- ZrI3 in P6_3/mcm: r2SCAN+rVV10 unsigned quadrupole coupling constant (QCC) of I 277 MHz, highest nuclear quadrupole resonance frequency of iodine 74.4 MHz
- CoNiB in Aem2: PET-OMat-S (machine-learned potential) (remark: without LO-TO splitting) maximum zone-center phonon frequency (no LO-TO splitting) 532 cm-1